Computed values

At the r2SCAN+rVV10 level, CeAg3Br2Cl6 in C2/m shows a CIELAB lightness L* of 39, an a* value of 2, a CIELAB b* of 2 and a chroma (C*ab) of 3.
According to DFT-r2SCAN, orthorhombic Pt3Ge2 in Pnma, orthorhombic has a CIELAB lightness L* of 78, an a* value of 1 and a chroma (C*ab) of 3.
At the DFT-r2SCAN level, Zr8NbBi2 in C2/m shows a CIELAB lightness L* of 79, an a* value of 2, a CIELAB b* of 3 and a chroma (C*ab) of 3.
At the DFT-r2SCAN level, cubic Cs3Ca4F12 in Im-3m, cubic shows a CIELAB lightness L* of 20, an a* value of -1, a CIELAB b* of -2 and a chroma (C*ab) of 2.
According to DFT-r2SCAN, orthorhombic Zr2BC in Cmcm, orthorhombic has a CIELAB lightness L* of 72, an a* value of 2, a CIELAB b* of 1 and a chroma (C*ab) of 2.
According to r2SCAN+rVV10, monoclinic NaI2 in C2/c, monoclinic has a CIELAB lightness L* of 66, an a* value of -1, a CIELAB b* of 1 and a chroma (C*ab) of 2.
According to DFT-r2SCAN, hexagonal YCuPb in P63mc, hexagonal has a CIELAB lightness L* of 80, an a* value of 0.00, a CIELAB b* of 7 and a chroma (C*ab) of 7.
According to DFT-r2SCAN, monoclinic Rh2GaP in P21/c, monoclinic has a CIELAB lightness L* of 75, an a* value of 0.00, a CIELAB b* of 1 and a chroma (C*ab) of 1.
According to DFT-r2SCAN, YZrZn17 in R3m has a CIELAB lightness L* of 80, an a* value of 2, a CIELAB b* of -4 and a chroma (C*ab) of 4.
According to DFT-r2SCAN, orthorhombic Rh4PtB2 in Ima2, orthorhombic has a CIELAB lightness L* of 83, an a* value of 1, a CIELAB b* of 5 and a chroma (C*ab) of 5.
According to DFT-r2SCAN, rhombohedral Pt2Au3 in R-3m, rhombohedral has a CIELAB lightness L* of 85, an a* value of 0.00, a CIELAB b* of 5 and a chroma (C*ab) of 5.
At the r2SCAN+rVV10 level, monoclinic Ag5GaTe6 in C2/m, monoclinic shows a CIELAB lightness L* of 69, an a* value of 4, a CIELAB b* of 7 and a chroma (C*ab) of 8.
At the DFT-r2SCAN level, TiFe2Co5 in I4/mmm shows a CIELAB lightness L* of 79, an a* value of 0.00, a CIELAB b* of -4 and a chroma (C*ab) of 4.
According to DFT-r2SCAN, cubic CrS2 in Fd-3m, cubic has a CIELAB lightness L* of 58, an a* value of 2, a CIELAB b* of -14 and a chroma (C*ab) of 15.
According to DFT-r2SCAN, cubic Ba2InTiO6 in Fm-3m, cubic has a CIELAB lightness L* of 34, an a* value of 0.00, a CIELAB b* of -8 and a chroma (C*ab) of 8.
At the DFT-r2SCAN level, Mn2Ni9Al in P4/mmm shows a CIELAB lightness L* of 83, an a* value of -1, a CIELAB b* of 2 and a chroma (C*ab) of 3.
At the DFT-r2SCAN level, tetragonal ScNi2P2 in I4/mmm, tetragonal shows a CIELAB lightness L* of 75, an a* value of -1, a CIELAB b* of 1 and a chroma (C*ab) of 2.
According to DFT-r2SCAN, tetragonal MgIr2Ga in P4/mmm, tetragonal has a CIELAB lightness L* of 72, an a* value of -2, a CIELAB b* of -2 and a chroma (C*ab) of 3.
At the r2SCAN+rVV10 level, tetragonal La2CoInBi in P4/mmm, tetragonal shows a CIELAB lightness L* of 77, an a* value of 1, a CIELAB b* of 0.00 and a chroma (C*ab) of 1.
At the DFT-r2SCAN level, Y2Au3Al6 in P-62m shows a CIELAB lightness L* of 75, an a* value of -4, a CIELAB b* of -3 and a chroma (C*ab) of 4.
At the DFT-r2SCAN level, tetragonal W3RuIr2 in P4/mmm, tetragonal shows a CIELAB lightness L* of 80, an a* value of -1, a CIELAB b* of -3 and a chroma (C*ab) of 4.
At the DFT-r2SCAN level, tetragonal SrAgAu2In in I-4m2, tetragonal shows a CIELAB lightness L* of 87, an a* value of 1, a CIELAB b* of 4 and a chroma (C*ab) of 5.
According to DFT-r2SCAN, tetragonal AgZnIn4 in P4/mmm, tetragonal has a CIELAB lightness L* of 94, an a* value of -1, a CIELAB b* of 3 and a chroma (C*ab) of 3.
At the DFT-r2SCAN level, tetragonal LaPt2Ge3 in I4/mmm, tetragonal shows a CIELAB lightness L* of 73, an a* value of 3, a CIELAB b* of -2 and a chroma (C*ab) of 3.
According to DFT-r2SCAN, tetragonal Cu3SiSe4 in I-42m, tetragonal has a CIELAB lightness L* of 53, an a* value of -7, a CIELAB b* of -5 and a chroma (C*ab) of 8.
At the DFT-r2SCAN level, triclinic Ag5Zn2Al2 in P-1, triclinic shows a CIELAB lightness L* of 86, an a* value of 1, a CIELAB b* of 2 and a chroma (C*ab) of 2.
At the DFT-r2SCAN level, Ti2NiPd6 in Fmmm shows a CIELAB lightness L* of 81, an a* value of 1, a CIELAB b* of -4 and a chroma (C*ab) of 4.
According to DFT-r2SCAN, SrCaPdCu in Amm2 has a CIELAB lightness L* of 79, an a* value of 1, a CIELAB b* of 11 and a chroma (C*ab) of 11.
At the DFT-r2SCAN level, Rh2ZnIn in P4/mmm shows a CIELAB lightness L* of 78, an a* value of -1, a CIELAB b* of 3 and a chroma (C*ab) of 3.
At the DFT-r2SCAN level, rhombohedral CaPd2Au in R-3m, rhombohedral shows a CIELAB lightness L* of 81, an a* value of 1, a CIELAB b* of 6 and a chroma (C*ab) of 6.
According to r2SCAN+rVV10, orthorhombic Ba11Sb10 in Immm, orthorhombic has a CIELAB lightness L* of 69, an a* value of -1, a CIELAB b* of 2 and a chroma (C*ab) of 3.
According to DFT-r2SCAN, Pd3AuSb in C2/c has a CIELAB lightness L* of 79, an a* value of 2, a CIELAB b* of 7 and a chroma (C*ab) of 7.